First-principles data

At the PET-MAD-S 1.6 (machine-learned potential) level, titanium digermanide in P6222 shows a volume of the unit cell of 142.2 Å³ and a number of atoms in the cell of 9.